## InIr₂Sc (Fm3̄m)
r2SCAN+rVV10 results
unit cell volume: 263.5 Å³
number of formula units Z: 4

## Ag₉Tl₅Se₆ (P312)
DFT (PBE) results
cell volume V (20 atoms): 507.4 Å³